DFT results

## AgV2 in Fmmm
HSE12s results
softest optical mode frequency at q = 0 (negative if unstable): 63.23 cm⁻¹

## Ba2UTaS6 in R-3m
r²SCAN+rVV10 results
U spin moment magnitude (with SOC): 1.43 μB

## La(H2PO2)3·H2O in P-1
r²SCAN+rVV10 results
average volume per atom: 11 Å^3/atom

## BaGa2O3S in Imm2, at 300 K
r2SCAN results
phonon thermal conductivity along the a axis: 2.1 W m-1 K-1
lattice thermal conductivity along the b axis: 1.3 W m-1 K-1
lattice part of the thermal conductivity along c: 1.7 W m-1 K-1